| compound | symmetry | theory | result |
|---|---|---|---|
| Y2W2C3 | C2/m | r²SCAN | electrons per atom (filled shells, Y 4d) 2.0; electrons per atom (filled shells, W 5d) 4.7; band centre from the Fermi level (filled shells, W 5d) -3.64 eV; electrons per atom (filled shells, C 2p) 3.3; band centre from the Fermi level (filled shells, C 2p) -4.00 eV |
| VRhPt2 | Ama2 | r²SCAN | electrons per atom (filled shells, V 3d) 3.8; band centre from the Fermi level (filled shells, V 3d) -2.48 eV; electrons per atom (filled shells, Rh 4d) 8.2; band centre from the Fermi level (filled shells, Rh 4d) -3.09 eV; electrons per atom (filled shells, Pt 5d) 8.9; band centre from the Fermi level (filled shells, Pt 5d) -4.12 eV |
| Cr3Pd12In | P4/mmm | r²SCAN | electrons per atom (filled shells, In 5p) 1.9; band centre from the Fermi level (filled shells, In 5p) -3.77 eV |
| Y8Sn3BiTe4 | R-3m | r²SCAN+rVV10 | electrons per atom (filled shells, Bi 6s) 1.6; band centre from the Fermi level (filled shells, Bi 6s) -11.26 eV; electrons per atom (filled shells, Bi 6p) 3.9; band centre from the Fermi level (filled shells, Bi 6p) -2.64 eV; electrons per atom (filled shells, Te 5s) 1.7; band centre from the Fermi level (filled shells, Te 5s) -12.36 eV |
| SrSc2Te4 | Cmcm | r²SCAN+rVV10 | electrons per atom (filled shells, Sc 3d) 1.7; band centre from the valence band top (filled shells, Sc 3d) -2.50 eV; electrons per atom (filled shells, Te 5s) 1.8; band centre from the valence band top (filled shells, Te 5s) -10.85 eV; electrons per atom (filled shells, Te 5p) 4.9; band centre from the valence band top (filled shells, Te 5p) -2.43 eV |
| LaPd4Al6 | P-6m2 | r²SCAN | electrons per atom (filled shells, La 5d) 2.2; band centre from the Fermi level (filled shells, La 5d) -2.40 eV; electrons per atom (filled shells, La 4f) 0.2; band centre from the Fermi level (filled shells, La 4f) -1.96 eV; electrons per atom (filled shells, Pd 4d) 9.3; band centre from the Fermi level (filled shells, Pd 4d) -3.92 eV |
| Sn3O4 | P42/mbc | r²SCAN | electrons per atom (filled shells, Sn 5s) 1.3; band centre from the valence band top (filled shells, Sn 5s) -5.06 eV; electrons per atom (filled shells, Sn 5p) 1.1; band centre from the valence band top (filled shells, Sn 5p) -3.98 eV; electrons per atom (filled shells, O 2p) 5.0; band centre from the valence band top (filled shells, O 2p) -4.11 eV |
| Cs2MgBr4 | I4/mmm | r²SCAN+rVV10 | electrons per atom (filled shells, Cs 5p) 6.0; band centre from the valence band top (filled shells, Cs 5p) -6.47 eV; electrons per atom (filled shells, Br 4p) 5.8; band centre from the valence band top (filled shells, Br 4p) -1.05 eV |
| MgPd2Zn | P4/mmm | r²SCAN | electrons per atom (filled shells, Pd 4d) 9.6; band centre from the Fermi level (filled shells, Pd 4d) -3.36 eV; electrons per atom (filled shells, Zn 3d) 10; band centre from the Fermi level (filled shells, Zn 3d) -7.46 eV |
| NiPd | Cmcm | r²SCAN | electrons per atom (filled shells, Ni 3d) 8.7; band centre from the Fermi level (filled shells, Ni 3d) -1.97 eV; electrons per atom (filled shells, Pd 4d) 9.3; band centre from the Fermi level (filled shells, Pd 4d) -3.04 eV |
| C7H9FN2O2 | P-1 | r²SCAN+rVV10 | electrons per atom (filled shells, N 2p) 3.7; band centre from the valence band top (filled shells, N 2p) -4.90 eV; electrons per atom (filled shells, F 2p) 5.2; band centre from the valence band top (filled shells, F 2p) -5.91 eV |
| Tl3CeSb3Se8 | R-3m | r²SCAN+rVV10 | electrons per atom (filled shells, Sb 5s) 1.9; band centre from the valence band top (filled shells, Sb 5s) -8.49 eV; electrons per atom (filled shells, Sb 5p) 2.4; electrons per atom (filled shells, Se 4p) 4.5; band centre from the valence band top (filled shells, Se 4p) -2.69 eV |
| Mo3Cr | Fm-3m | r²SCAN | electrons per atom (filled shells, Mo 4d) 5.2; band centre from the Fermi level (filled shells, Mo 4d) -2.94 eV; electrons per atom (filled shells, Cr 3d) 5.0; band centre from the Fermi level (filled shells, Cr 3d) -2.24 eV |
| Y6SnTe3S2 | C2/m | r²SCAN+rVV10 | electrons per atom (filled shells, Y 4d) 2.1; band centre from the Fermi level (filled shells, Y 4d) -3.29 eV; electrons per atom (filled shells, Sn 5s) 1.3; band centre from the Fermi level (filled shells, Sn 5s) -7.85 eV; electrons per atom (filled shells, Sn 5p) 3.2; band centre from the Fermi level (filled shells, Sn 5p) -2.09 eV |
| Sr2RhPt3As4 | P-4m2 | r²SCAN | electrons per atom (filled shells, As 4p) 3.7; band centre from the Fermi level (filled shells, As 4p) -4.27 eV |
| BaZnTe2O7 | Ama2 | r²SCAN | electrons per atom (filled shells, Te 5p) 1.6; band centre from the valence band top (filled shells, Te 5p) -5.05 eV; electrons per atom (filled shells, O 2p) 5.1; band centre from the valence band top (filled shells, O 2p) -2.73 eV |
| Dy3PbC | Pm-3m | r²SCAN | electrons per atom (filled shells, Dy 5d) 2.0; electrons per atom (filled shells, Pb 6s) 1.5; band centre from the Fermi level (filled shells, Pb 6s) -9.23 eV; electrons per atom (filled shells, Pb 6p) 3.1; band centre from the Fermi level (filled shells, Pb 6p) -2.55 eV; electrons per atom (filled shells, C 2p) 3.3 |
| Mg2NiO4 | Imma | r²SCAN+U | electrons per atom (filled shells, Ni 3d) 7.9; band centre from the valence band top (filled shells, Ni 3d) -3.97 eV; electrons per atom (filled shells, O 2p) 5.2; band centre from the valence band top (filled shells, O 2p) -2.53 eV |
| Hf5Ir6Zn | Immm | r²SCAN | electrons per atom (filled shells, Hf 5d) 3.0; band centre from the Fermi level (filled shells, Hf 5d) -3.76 eV; electrons per atom (filled shells, Ir 5d) 8.0; band centre from the Fermi level (filled shells, Ir 5d) -3.57 eV; electrons per atom (filled shells, Zn 3d) 9.9; band centre from the Fermi level (filled shells, Zn 3d) -7.63 eV |
| CsLiPuBr6 | P-31c | r²SCAN+U | electrons per atom (filled shells, Cs 5p) 6.0; band centre from the valence band top (filled shells, Cs 5p) -6.49 eV; electrons per atom (filled shells, Pu 6d) 2.3; electrons per atom (filled shells, Pu 5f) 4.9; band centre from the valence band top (filled shells, Pu 5f) -1.56 eV; electrons per atom (filled shells, Br 4p) 5.4 |
| Ga2HfF6 | P-3m1 | r²SCAN+rVV10 | electrons per atom (filled shells, F 2p) 5.5; band centre from the valence band top (filled shells, F 2p) -5.97 eV |
| Ba4PuNb3O12 | Im-3m | r²SCAN+U | electrons per atom (filled shells, Ba 5p) 5.9; band centre from the Fermi level (filled shells, Ba 5p) -14.16 eV; electrons per atom (filled shells, Pu 6d) 1.4; band centre from the Fermi level (filled shells, Pu 6d) -5.83 eV; electrons per atom (filled shells, Pu 5f) 5.2; band centre from the Fermi level (filled shells, Pu 5f) -1.32 eV |
| PdRh3Te6 | R3 | r²SCAN | electrons per atom (filled shells, Te 5p) 4.1; band centre from the Fermi level (filled shells, Te 5p) -3.68 eV |
| V2WPd | Cmmm | r²SCAN | electrons per atom (filled shells, V 3d) 3.9; band centre from the Fermi level (filled shells, V 3d) -1.61 eV; electrons per atom (filled shells, W 5d) 5.0; band centre from the Fermi level (filled shells, W 5d) -2.67 eV; electrons per atom (filled shells, Pd 4d) 9.2; band centre from the Fermi level (filled shells, Pd 4d) -3.69 eV |
| Rb5SI2Br | Cmcm | r²SCAN+rVV10 | electrons per atom (filled shells, Rb 4p) 6.0; band centre from the valence band top (filled shells, Rb 4p) -11.05 eV; electrons per atom (filled shells, S 3p) 5.4; band centre from the valence band top (filled shells, S 3p) -0.16 eV; electrons per atom (filled shells, I 5p) 5.7; band centre from the valence band top (filled shells, I 5p) -2.36 eV |
| CuAuS4 | P2_1/m | r²SCAN | electrons per atom (filled shells, Cu 3d) 9.7; band centre from the valence band top (filled shells, Cu 3d) -2.01 eV; electrons per atom (filled shells, Au 5d) 9.2; band centre from the valence band top (filled shells, Au 5d) -4.81 eV; electrons per atom (filled shells, S 3p) 4.4; band centre from the valence band top (filled shells, S 3p) -4.00 eV |
| Ca2Ni4PdAs3 | P-4m2 | r²SCAN | electrons per atom (filled shells, As 4p) 4.1; band centre from the Fermi level (filled shells, As 4p) -4.15 eV |
| CaGaAs | Pnma | r²SCAN | electrons per atom (filled shells, Ga 4s) 1.1; band centre from the Fermi level (filled shells, Ga 4s) -7.45 eV; electrons per atom (filled shells, Ga 4p) 2.2; electrons per atom (filled shells, As 4s) 1.6; band centre from the Fermi level (filled shells, As 4s) -11.36 eV; electrons per atom (filled shells, As 4p) 4.3 |
| PdCuAuGa | Pmmm | r²SCAN | electrons per atom (filled shells, Ga 4s) 1.3; band centre from the Fermi level (filled shells, Ga 4s) -7.16 eV; electrons per atom (filled shells, Ga 4p) 2.3; band centre from the Fermi level (filled shells, Ga 4p) -4.50 eV |
| La6AgIn5 | Cmmm | r²SCAN | electrons per atom (filled shells, In 5s) 1.2; band centre from the Fermi level (filled shells, In 5s) -5.29 eV; electrons per atom (filled shells, In 5p) 2.0; band centre from the Fermi level (filled shells, In 5p) -1.36 eV |
| Co6Ni8Pt | R-3 | r²SCAN | electrons per atom (filled shells, Co 3d) 7.7; band centre from the Fermi level (filled shells, Co 3d) -2.92 eV; electrons per atom (filled shells, Ni 3d) 8.8; band centre from the Fermi level (filled shells, Ni 3d) -2.38 eV; electrons per atom (filled shells, Pt 5d) 9.0; band centre from the Fermi level (filled shells, Pt 5d) -4.46 eV |
| Ag4Te2SeS5 | Amm2 | r²SCAN+rVV10 | electrons per atom (filled shells, Ag 4d) 9.7; band centre from the Fermi level (filled shells, Ag 4d) -3.98 eV; electrons per atom (filled shells, Te 5s) 1.9; band centre from the Fermi level (filled shells, Te 5s) -12.14 eV; electrons per atom (filled shells, Te 5p) 3.3; electrons per atom (filled shells, Se 4p) 4.8 |